Computed values

- Hf2GaN in R-3m, -1.5% uniaxial strain along [11-20]: r2SCAN meta-GGA c-axis length 20.84 Å, ρ 12.06 g/cm^3, average distance from each atom to its closest neighbor 2.383 Å, shortest N nearest-neighbour distance 2.223 Å, longest N–neighbour distance in the first coordination sphere 2.242 Å, mean transverse strain ε_trans 0.404 %
- wurtzite zinc oxide in P63mc, (10-10)-plane biaxial strain: -1%: HSE06 hybrid DFT c-axis length 5.170 Å, ρ 5.712 g/cm^3, average distance from each atom to its closest neighbor 1.972 Å, shortest Zn nearest-neighbour distance 1.972 Å, longest Zn–neighbour distance in the first coordination sphere 1.981 Å, lattice strain Δd/d0 of the (10-10) planes 1.071 %; vs experiment: unstrained ZnO (wurtzite, P63mc): a = 3.25, c = 5.213 Å (298 K); unstrained ZnO (zincite, P63mc): density 5.6 g/cm³ (synthetic)